r2SCAN shifted to the HSE06 gap predicts that orthorhombic Ag5BiS4 in Immm, #71 has a n∞ of 3.19, an optical dielectric constant of 10.2, a n(589 nm) of 3.75, a double refraction at long wavelengths of 0.229, a birefringence at a wavelength of 589 nm of 0.222 and a direct absorption onset at α = 1 μm⁻¹ of 1.43 eV.
DFT-r2SCAN gives SrZnAsF in P4/nmm (at 300 K) a median MFP of heat-carrying phonons of 23 nm, a median phonon group velocity (heat-carrying modes) of 2.3 km/s and a median lifetime of heat-carrying phonons of 8.7 ps.
r2SCAN+rVV10, from the Fermi surface predicts that trigonal ZrTa2S6 in P-31m, #162 has an average plasma frequency ωp of 3.52 eV.
r2SCAN+rVV10 gives monoclinic Pb2Ti3O8 in C2/m, #12 a separation between the self-trapped electron level and the bottom of the conduction band of 0.97 eV and an electron self-trapping energy of 0.34 eV.